{"formula": "Ru2GeSi", "sg": "Fm-3m", "xc": "r2SCAN", "E_hull [meV per atom]": 59, "cohesive energy [eV atom⁻¹]": 5.69, "DOS at the Fermi level [per eV per atom]": 0.15, "band value of the electronic specific heat coefficient [mJ/(mol K²)]": 1.44, "crystallographic density Dx [g/cm^3]": 9.67}
{"formula": "Mg3Ga4Al7", "sg": "C2/m", "xc": "r2SCAN", "E_hull [meV per atom]": 68, "cohesive energy [eV atom⁻¹]": 2.99, "DOS at the Fermi level [per eV per atom]": 0.30, "band value of the electronic specific heat coefficient [mJ/(mol K²)]": 9.9, "crystallographic density Dx [g/cm^3]": 3.53}
{"formula": "HfPd2", "sg": "Cmcm", "xc": "r2SCAN", "E_hull [meV per atom]": 14, "cohesive energy [eV atom⁻¹]": 5.67, "DOS at the Fermi level [per eV per atom]": 0.42, "band value of the electronic specific heat coefficient [mJ/(mol K²)]": 2.94, "crystallographic density Dx [g/cm^3]": 12.96, "energy of formation including the spin-orbit interaction [eV atom⁻¹]": -0.812}
{"formula": "Ti2Cu3Al(10-10) surface", "sg": "P63/mmc", "case": "slab thickness = 8.5 Å", "xc": "PBEsol+DMFT", "coefficient of the T-linear term in the electronic heat capacity [mJ/(mol K²)]": 47.352}
{"formula": "La12Co6Au", "sg": "Im-3", "xc": "r2SCAN", "E_hull [meV per atom]": 80, "cohesive energy [eV atom⁻¹]": 4.23, "DOS at the Fermi level [per eV per atom]": 0.89, "band value of the electronic specific heat coefficient [mJ/(mol K²)]": 40.1, "crystallographic density Dx [g/cm^3]": 7.15, "energy of formation including the spin-orbit interaction [eV atom⁻¹]": -0.075}
{"formula": "Ba3Cu2Ga2", "sg": "C2/m", "xc": "r2SCAN", "E_hull [meV per atom]": 88, "cohesive energy [eV atom⁻¹]": 3.01, "DOS at the Fermi level [per eV per atom]": 0.62, "band value of the electronic specific heat coefficient [mJ/(mol K²)]": 10.29, "crystallographic density Dx [g/cm^3]": 5.25}
{"formula": "TiNi5Pt6", "sg": "C2/m", "xc": "r2SCAN", "E_hull [meV per atom]": 28, "cohesive energy [eV atom⁻¹]": 5.52, "DOS at the Fermi level [per eV per atom]": 0.93, "band value of the electronic specific heat coefficient [mJ/(mol K²)]": 26.3, "crystallographic density Dx [g/cm^3]": 15.57, "energy of formation including the spin-orbit interaction [eV atom⁻¹]": -0.341}
{"formula": "Cs3InS3", "sg": "C2/m", "xc": "r2SCAN+rVV10", "heat capacity at 50 K and constant volume [J/(mol K)]": 91.7, "heat capacity at 100 K and constant volume [J/(mol K)]": 132.3, "heat capacity at 200 K and constant volume [J/(mol K)]": 158.9, "heat capacity at 298 K and constant volume [J/(mol K)]": 167.3, "heat capacity at 600 K and constant volume [J/(mol K)]": 172.9, "heat capacity at 1000 K and constant volume [J/(mol K)]": 173.6}
{"formula": "ScCuAu2", "sg": "Pmmn", "xc": "r2SCAN", "E_hull [meV per atom]": 99, "cohesive energy [eV atom⁻¹]": 4.25, "DOS at the Fermi level [per eV per atom]": 0.42, "band value of the electronic specific heat coefficient [mJ/(mol K²)]": 3.96, "crystallographic density Dx [g/cm^3]": 12.52, "energy of formation including the spin-orbit interaction [eV atom⁻¹]": -0.576}
{"formula": "Y2MnNi3Ge4", "sg": "P-4m2", "xc": "r2SCAN", "E_hull [meV per atom]": 1, "cohesive energy [eV atom⁻¹]": 4.78, "DOS at the Fermi level [per eV per atom]": 0.36, "band value of the electronic specific heat coefficient [mJ/(mol K²)]": 8.5, "crystallographic density Dx [g/cm^3]": 7.14}
{"formula": "HfSn3O8", "sg": "C2/m", "xc": "r2SCAN", "minimum optical phonon frequency ω_min at the Γ point (imaginary modes negative) [1/cm]": 100.7, "directionally averaged linear coefficient of thermal expansion (CTE) at 300 K [ppm/°C]": 3.117, "Grüneisen γ(300 K)": 0.781, "Cp (300 K) [J/(mol K)]": 223.9, "entropy at 298.15 K [J/(mol K)]": 214.0}
{"formula": "Sr4CoTaO8", "sg": "Cmmm", "xc": "r2SCAN+U", "vibrational entropy at 50 K [J/(mol K)]": 20, "vibrational entropy at 100 K [J/(mol K)]": 80, "vibrational entropy at 200 K [J/(mol K)]": 207, "vibrational entropy at 298 K [J/(mol K)]": 311, "vibrational entropy at 600 K [J/(mol K)]": 526, "vibrational entropy at 1000 K [J/(mol K)]": 699}
{"formula": "Eu3In2P4", "sg": "Pnnm", "xc": "r2SCAN+rVV10", "E_hull [meV per atom]": 0.0, "cohesive energy [eV atom⁻¹]": 4.02, "DOS at the Fermi level [per eV per atom]": 0.14, "band value of the electronic specific heat coefficient [mJ/(mol K²)]": 2.97, "crystallographic density Dx [g/cm^3]": 6.03, "measured": "density 5.836 g/cm³ (orthorhombic, 90 K, calculated from X-ray cell)"}
{"formula": "CuBSe2", "sg": "C2/m", "xc": "PBEsol+DMFT", "coefficient of the T-linear term in the electronic heat capacity [mJ/(mol K²)]": 1.760}
{"formula": "Ag2CdGeS4", "sg": "I-42m", "xc": "r2SCAN", "vibrational entropy at 50 K [J/(mol K)]": 60.0, "vibrational entropy at 100 K [J/(mol K)]": 125.6, "vibrational entropy at 200 K [J/(mol K)]": 226.4, "vibrational entropy at 298 K [J/(mol K)]": 296.8, "vibrational entropy at 600 K [J/(mol K)]": 430.4, "vibrational entropy at 1000 K [J/(mol K)]": 530.4}
{"formula": "TiAuIn", "sg": "F-43m", "xc": "r2SCAN", "minimum optical phonon frequency ω_min at the Γ point (imaginary modes negative) [1/cm]": 165.4, "directionally averaged linear coefficient of thermal expansion (CTE) at 300 K [ppm/°C]": 8.947, "Grüneisen γ(300 K)": 1.674, "Cp (300 K) [J/(mol K)]": 72.12, "entropy at 298.15 K [J/(mol K)]": 107.55}
{"formula": "YRh4Al3", "sg": "R-3m", "xc": "r2SCAN", "E_hull [meV per atom]": 69, "cohesive energy [eV atom⁻¹]": 5.61, "DOS at the Fermi level [per eV per atom]": 0.24, "band value of the electronic specific heat coefficient [mJ/(mol K²)]": 4.64, "crystallographic density Dx [g/cm^3]": 8.06}
{"formula": "TaNiP", "sg": "P21/m", "xc": "r2SCAN", "E_hull [meV per atom]": 59, "cohesive energy [eV atom⁻¹]": 6.08, "DOS at the Fermi level [per eV per atom]": 0.50, "band value of the electronic specific heat coefficient [mJ/(mol K²)]": 3.57, "crystallographic density Dx [g/cm^3]": 11.7, "energy of formation including the spin-orbit interaction [eV atom⁻¹]": -0.749}
{"formula": "Ba6TeSe2S3", "sg": "C2/m", "xc": "r2SCAN+rVV10", "heat capacity at 50 K and constant volume [J/(mol K)]": 146, "heat capacity at 100 K and constant volume [J/(mol K)]": 239, "heat capacity at 200 K and constant volume [J/(mol K)]": 282, "heat capacity at 298 K and constant volume [J/(mol K)]": 292, "heat capacity at 600 K and constant volume [J/(mol K)]": 298, "heat capacity at 1000 K and constant volume [J/(mol K)]": 299}
{"formula": "Zr4IrCu", "sg": "P4/mmm", "xc": "r2SCAN", "E_hull [meV per atom]": 68, "cohesive energy [eV atom⁻¹]": 6.01, "DOS at the Fermi level [per eV per atom]": 0.62, "band value of the electronic specific heat coefficient [mJ/(mol K²)]": 8.76, "crystallographic density Dx [g/cm^3]": 8.82, "energy of formation including the spin-orbit interaction [eV atom⁻¹]": -0.375}
{"formula": "CoPt", "case": "(001) film, roughly 7 angstroms thick", "xc": "PBEsol+DMFT", "coefficient of the T-linear term in the electronic heat capacity [mJ/(mol K²)]": 45.46}
{"formula": "HfTi3N4", "sg": "Pmmm", "xc": "PBEsol+DMFT", "coefficient of the T-linear term in the electronic heat capacity [mJ/(mol K²)]": 8.456}
{"formula": "K3Pb2ZrS6", "sg": "C2/m", "xc": "r2SCAN+rVV10", "E_hull [meV per atom]": 5, "cohesive energy [eV atom⁻¹]": 4.06, "DOS at the Fermi level [per eV per atom]": 0.39, "band value of the electronic specific heat coefficient [mJ/(mol K²)]": 11.2, "crystallographic density Dx [g/cm^3]": 4.36, "energy of formation including the spin-orbit interaction [eV atom⁻¹]": -1.239}
{"formula": "YNiIn4", "sg": "Cmcm", "xc": "r2SCAN", "E_hull [meV per atom]": 19, "cohesive energy [eV atom⁻¹]": 3.47, "DOS at the Fermi level [per eV per atom]": 0.30, "band value of the electronic specific heat coefficient [mJ/(mol K²)]": 4.26, "crystallographic density Dx [g/cm^3]": 7.72}